DFT results

HSE06 gives Au_{Ta} in a-Ta0.2857O0.7143 (mean over sites) (remark: this method failed its lab check; a learned potential made the glass) a transition level ε(3-/4-) measured from the VBM of 2.70 eV, a transition level ε(3-/4-) measured down from the CBM of 2.18 eV, a transition level ε(0/2-) measured from the VBM of 1.83 eV, a transition level ε(0/2-) measured down from the CBM of 3.06 eV, a transition level ε(2-/4-) measured from the VBM of 2.96 eV and a transition level ε(2-/4-) measured down from the CBM of 1.93 eV. r2SCAN gives La2MgAl [Imm2] a CIELAB lightness L* of 84, a CIE 1976 a* coordinate of 0.00, a CIELAB b* of 5 and a C* (CIELAB color) of 5. r2SCAN predicts that TiWSe [P4/nmm] has a bulk modulus B of 67 GPa. r2SCAN+rVV10 gives a self-trapped electron polaron in LaBi3Se6 [P2_1/m] (remark: no self-trapped carrier was found) an EST of 0.00 eV. HSE06+BSE predicts that GaSCl [R3m] (on the lattice of AlSCl) has an electron–hole binding energy of the lowest direct excitonic state of 0.475 eV, a lowest bright exciton energy of 3.533 eV and a n at 589 nm including e–h interaction of 2.248. r2SCAN+U predicts that FeIn2O4 [I4_1/amd] (at 300 K) has a median mean free path of heat carriers of 110 nm, a κ-weighted median phonon speed of 3.0 km/s and a τ_median of heat-conducting phonons of 29 ps. r2SCAN predicts that Sc6As2PTe3 [C2/m] has a CIELAB lightness L* of 64, a CIE 1976 a* coordinate of 1, a CIELAB b* of 0.00 and a C* (CIELAB color) of 1. HSE06 + spin-orbit coupling predicts that holes in Li2ZnCl4 [Fd-3m] has a thermopower at 900 K for a doping level of 1e+18 cm⁻³ of 836 μV K⁻¹, a thermopower at 900 K for a doping level of 1e+19 cm⁻³ of 638 μV K⁻¹, a thermopower at 900 K for a doping level of 1e+20 cm⁻³ of 440 μV K⁻¹ and a thermopower at 900 K for a doping level of 1e+21 cm⁻³ of 244 μV K⁻¹.